First-principles data

SrScSb (I4/mmm) was studied in r2SCAN+rVV10, where its E above hull equals 26 meV atom⁻¹, its cohesive energy of the solid equals 3.98 eV per atom, its density of states at the Fermi level equals 0.65 per eV per atom, its bare Sommerfeld coefficient equals 4.62 mJ/(mol K²), its mass per unit volume equals 4.69 g/cc and its ΔH$_f$ (incl. SOC) equals -0.992 eV per atom.
Within PBEsol+DMFT, BaNiSn3 (I4mm) is found to have a Sommerfeld constant of 4.720 mJ/(mol K²).
Within r²SCAN, CaLaPd$_4$Sn$_2$ (P$\bar{6}$m2) is found to have an E above hull of 25 meV atom⁻¹, a cohesive energy of the solid of 4.43 eV per atom, a density of states at the Fermi level of 0.55 per eV per atom, a bare Sommerfeld coefficient of 10.32 mJ/(mol K²), a mass per unit volume of 8.15 g/cc and a ΔH$_f$ (incl. SOC) of -0.807 eV per atom.
Within r2SCAN+rVV10, Zn2TeSe (Cm) is found to have a constant-volume heat capacity at 50 K of 37.2 J/(mol K), a constant-volume heat capacity at 100 K of 70.0 J/(mol K), a constant-volume heat capacity at 200 K of 90.4 J/(mol K), a constant-volume heat capacity at 298 K of 95.2 J/(mol K), a constant-volume heat capacity at 600 K of 98.8 J/(mol K) and a constant-volume heat capacity at 1000 K of 99.2 J/(mol K).
Within PBEsol+DMFT, D019 MoIr$_3$ is found to have a Sommerfeld constant of 7.028 mJ/(mol K²).
Ca3Pd2Si4 (C2/m) was studied in r²SCAN, where its E above hull equals 97 meV atom⁻¹, its cohesive energy of the solid equals 4.35 eV per atom, its density of states at the Fermi level equals 0.48 per eV per atom, its bare Sommerfeld coefficient equals 10.08 mJ/(mol K²) and its mass per unit volume equals 4.15 g/cc.
La$_3$CoRu (P2$_1$/m) was studied in r²SCAN, where its E above hull equals 82 meV atom⁻¹, its cohesive energy of the solid equals 4.70 eV per atom, its density of states at the Fermi level equals 0.65 per eV per atom, its bare Sommerfeld coefficient equals 7.65 mJ/(mol K²) and its mass per unit volume equals 7.53 g/cc.
Cr$_4$Ga (I4/m) was studied in r²SCAN, where its E above hull equals 0.0 meV atom⁻¹, its cohesive energy of the solid equals 3.42 eV per atom, its density of states at the Fermi level equals 0.04 per eV per atom, its bare Sommerfeld coefficient equals 0.45 mJ/(mol K²) and its mass per unit volume equals 6.96 g/cc.
Within r2SCAN, quasi-harmonic to first order, at constant pressure, with the electrons' part, if any, PdPo (P6$_3$/mmc) is found to have a r2SCAN isobaric heat capacity at 300 K of 51.2 J/(mol K).
Within r²SCAN, Sc$_3$Ni$_2$Al (Fd$\bar{3}$m) is found to have an E above hull of 5 meV atom⁻¹, a cohesive energy of the solid of 4.66 eV per atom, a density of states at the Fermi level of 0.69 per eV per atom, a bare Sommerfeld coefficient of 9.72 mJ/(mol K²) and a mass per unit volume of 4.61 g/cc.
Within r²SCAN, rock-salt CsF is found to have a phonon entropy at 50 K of 18.8 J/(mol K), a phonon entropy at 100 K of 42.4 J/(mol K), a phonon entropy at 200 K of 73.0 J/(mol K), a phonon entropy at 298 K of 92.2 J/(mol K), a phonon entropy at 600 K of 126.6 J/(mol K) and a phonon entropy at 1000 K of 152.0 J/(mol K). Experimentally, it has a standard entropy of 93 J/(mol K) (298 K).
Within r²SCAN, MgHgS2 (I-42d) is found to have a constant-volume heat capacity at 50 K of 30.4 J/(mol K), a constant-volume heat capacity at 100 K of 54.8 J/(mol K), a constant-volume heat capacity at 200 K of 81.6 J/(mol K), a constant-volume heat capacity at 298 K of 90.8 J/(mol K), a constant-volume heat capacity at 600 K of 97.2 J/(mol K) and a constant-volume heat capacity at 1000 K of 98.8 J/(mol K).
AuSb2S2 (P21/m) was studied in r2SCAN+rVV10, where its E above hull equals 112 meV atom⁻¹, its cohesive energy of the solid equals 3.22 eV per atom, its density of states at the Fermi level equals 0.18 per eV per atom, its bare Sommerfeld coefficient equals 2.10 mJ/(mol K²), its mass per unit volume equals 6.43 g/cc and its ΔH$_f$ (incl. SOC) equals -0.103 eV per atom.
FeGe2 (I4/mcm) was studied in PBEsol+DMFT, where its Sommerfeld constant equals 32.37 mJ/(mol K²).
ReTeS (F$\bar{4}$3m) was studied in r²SCAN, where its phonon entropy at 50 K equals 8.1 J/(mol K), its phonon entropy at 100 K equals 27.9 J/(mol K), its phonon entropy at 200 K equals 63.0 J/(mol K), its phonon entropy at 298 K equals 88.5 J/(mol K), its phonon entropy at 600 K equals 138.0 J/(mol K) and its phonon entropy at 1000 K equals 175.5 J/(mol K).
Within r²SCAN, Ba$_2$CuAu$_6$Sn (C2/m) is found to have an E above hull of 71 meV atom⁻¹, a cohesive energy of the solid of 3.66 eV per atom, a density of states at the Fermi level of 0.34 per eV per atom, a bare Sommerfeld coefficient of 8.0 mJ/(mol K²), a mass per unit volume of 10.62 g/cc and a ΔH$_f$ (incl. SOC) of -0.481 eV per atom.